Computed values

When Y₂NiZn₃ in Pmm2, orthorhombic is calculated with MACE-MPA-0 (machine-learned potential), the unit cell volume is 118.9 Å³ and the number of formula units Z is 1. We ran r2SCAN+rVV10 on Heusler Pd2HfAl in Fm-3m and found that its volume of the conventional unit cell (Z = 4) is 257.9 Å³. When BP in P6̄m2, hexagonal is calculated with LDA, the unit cell volume (Z = 2) is 62.02 Å³ and the volume per atom is 15.51 Å³. When CuFeSeS in Pmm2 is calculated with r2SCAN, the volume of the conventional unit cell (4 atoms) is 77.76 Å³. When beta-Zn2V2O7 in C2/m is calculated with PBEsol, the conventional cell volume (Z = 2) is 264.6 Å³. We ran r2SCAN+rVV10 on NaLi₂LaBi₂ in P3̄m1, trigonal and found that its unit cell volume (6 atoms) is 153.7 Å³. We ran r2SCAN on Ag₂Al₂S₂TeSe in P1, triclinic and found that its cell volume is 193.6 Å³ and its number of formula units Z is 1. We ran r2SCAN on wulfenite (PbMoO₄) and found that its unit cell volume (Z = 4) is 359.0 Å³.